Calculated properties

r²SCAN+rVV10 predicts that rock-salt NdSe has a unit cell volume (Z = 4) of 211.1 Å³ and a volume per atom of 26.39 Å³.
SCAN+rVV10 predicts that tetragonal SnCa2SrO in P4/mmm has a unit cell volume of 118.9 Å³ and a number of atoms in the cell of 5.
r²SCAN+rVV10 gives monoclinic RuAsSe in Pc a unit cell volume of 210.6 Å³, a number of atoms in the cell of 12 and a volume per atom of 17.55 Å³.
DFT (PBEsol) predicts that Cs2CuNbSe4 in Fddd has a unit cell volume (64 atoms) of 2081 Å³ and a volume per atom of 32.51 Å³.